SrPdPtBi2 [P21/m, monoclinic] by r2SCAN+rVV10 => quadrupole coupling size (Pd) 15.8 MHz, highest NQR line (Pd) 4.27 MHz
Sc3Co3Ge2As [P-62m, hexagonal] by r2SCAN => density 6.32 g/cm³, cohesive energy 4.83 eV/atom, states at Fermi level 0.283 per eV per atom
Sr2ZnF6 [Cmce] by r2SCAN => hole mass (along c) 4.0 m_e, hole mass (along a) 4.5 m_e
Sr2CuAu [P21/m, monoclinic] by r2SCAN => bulk modulus 36 GPa
MoO3 [Pc, monoclinic] by r2SCAN+rVV10 and r2SCAN => strongest Raman line 101 cm-1, strongest Raman line percent of area 22, strongest Raman line efficiency 5700 ×10⁻⁹ per cm per sr, total Raman efficiency 26000 ×10⁻⁹ per cm per sr, mean electronic permittivity 5.52; vs experimental value: MoO3 (Pnma): electronic permittivity 5.31
HfNbAu [P4/nmm] by r2SCAN => colour CIELAB (L*) 76, colour CIELAB (a*) -1, colour CIELAB (b*) -2, colour CIELAB (C*) 3
WCu5 [R32, rhombohedral] by PBEsol+SOC => largest spin moment on one atom 0.179 μB, largest orbital moment on one atom, in size 0.024 μB
Al4NAs2P [P3m1, trigonal] by HISS => calculated band gap 0.96 eV
NbNi14Si [P4/mmm, tetragonal] by r2SCAN => formation energy -0.12 eV/atom
wurtzite GaN [P63mc, hexagonal], C_N-Cd_Ga associate by HSE06 (remark: C_N–Cd_Ga(+4) may not be converged) => net spin moment (charge +4) 0 μB
LaZnB5O10 [P21/c, monoclinic] by r2SCAN => distance to the next valence band 0.00 eV
Y4FeGa [P-1, triclinic] by r2SCAN => elastic constant (C44) 28.5 GPa, elastic constant (C55) 22.6 GPa, elastic constant (C66) 15.1 GPa, elastic constant (C14) -5.8 GPa, elastic constant (C15) -13.7 GPa, elastic constant (C16) 1.0 GPa